With DFT (r2SCAN), we obtain for orthorhombic Ag9Ni4La11 (Cmmm) a convex hull distance ΔE_hull of 10 meV atom⁻¹, a cohesive energy (E_coh) of 3.93 eV/atom, a DOS(EF) of 0.85 per eV per atom, a γ_band of 48.2 mJ/(mol K²) and a density of 7.57 g/cm^3.

Calculations on FeRhPt6 (P4/mmm) with DFT (r2SCAN) yield a convex hull distance ΔE_hull of 32 meV atom⁻¹, a cohesive energy (E_coh) of 5.67 eV/atom, a DOS(EF) of 0.99 per eV per atom, a γ_band of 18.72 mJ/(mol K²), a density of 18.59 g/cm^3 and a ΔHf (incl. SOC) of -0.137 eV/atom.

With DFT (r2SCAN), we obtain for LaMg2SnGe (I4mm) a convex hull distance ΔE_hull of 44 meV atom⁻¹, a cohesive energy (E_coh) of 3.47 eV/atom, a DOS(EF) of 0.48 per eV per atom, a γ_band of 5.60 mJ/(mol K²), a density of 5.12 g/cm^3 and a ΔHf (incl. SOC) of -0.576 eV/atom.

Calculations on tetragonal Ni2Zr2Sc (P4/mbm) with DFT (r2SCAN) yield a convex hull distance ΔE_hull of 56 meV atom⁻¹, a cohesive energy (E_coh) of 5.28 eV/atom, a DOS(EF) of 0.89 per eV per atom, a γ_band of 10.50 mJ/(mol K²) and a density of 6.48 g/cm^3.

Calculations on Zn3Al2 (R-3m) with DFT (r2SCAN) yield a convex hull distance ΔE_hull of 26 meV atom⁻¹, a cohesive energy (E_coh) of 2.29 eV/atom, a DOS(EF) of 0.29 per eV per atom, a γ_band of 3.40 mJ/(mol K²) and a density of 5.52 g/cm^3.

Calculations on Pt2NiSn (I4/mmm) with DFT (r2SCAN) yield a convex hull distance ΔE_hull of 60 meV atom⁻¹, a cohesive energy (E_coh) of 5.13 eV/atom, a DOS(EF) of 0.45 per eV per atom, a γ_band of 4.20 mJ/(mol K²), a density of 15.54 g/cm^3 and a ΔHf (incl. SOC) of -0.280 eV/atom.

Calculations on Ca2AgAl7 (P4mm) with DFT (r2SCAN) yield a convex hull distance ΔE_hull of 0.0 meV atom⁻¹, a cohesive energy (E_coh) of 3.50 eV/atom, a DOS(EF) of 0.23 per eV per atom, a γ_band of 5.4 mJ/(mol K²) and a density of 3.04 g/cm^3.

Calculations on orthorhombic Al8Co2Fe (Immm) with DFT (r2SCAN) yield a convex hull distance ΔE_hull of 61 meV atom⁻¹, a cohesive energy (E_coh) of 4.18 eV/atom, a DOS(EF) of 0.19 per eV per atom, a γ_band of 5.0 mJ/(mol K²) and a density of 4.33 g/cm^3.

Calculations on TiTaPd6 (P4/mmm) with DFT (r2SCAN) yield a convex hull distance ΔE_hull of 73 meV atom⁻¹, a cohesive energy (E_coh) of 5.15 eV/atom, a DOS(EF) of 0.74 per eV per atom, a γ_band of 13.84 mJ/(mol K²), a density of 11.95 g/cm^3 and a ΔHf (incl. SOC) of -0.497 eV/atom.

With DFT (r2SCAN), we obtain for tetragonal In2PtNiBa (P4/nmm) a convex hull distance ΔE_hull of 99 meV atom⁻¹, a cohesive energy (E_coh) of 3.96 eV/atom, a DOS(EF) of 0.58 per eV per atom, a γ_band of 6.85 mJ/(mol K²), a density of 8.79 g/cm^3 and a ΔHf (incl. SOC) of -0.511 eV/atom.

Calculations on orthorhombic CePS (Pnma) with DFT (r2SCAN) yield a convex hull distance ΔE_hull of 0.0 meV atom⁻¹, a cohesive energy (E_coh) of 5.27 eV/atom, a DOS(EF) of 0.17 per eV per atom, a γ_band of 1.17 mJ/(mol K²) and a density of 5.04 g/cm^3.

With DFT (r2SCAN), we obtain for orthorhombic MoTi (Cmmm) a convex hull distance ΔE_hull of 55 meV atom⁻¹, a cohesive energy (E_coh) of 5.22 eV/atom, a DOS(EF) of 1.09 per eV per atom, a γ_band of 5.14 mJ/(mol K²) and a density of 7.55 g/cm^3.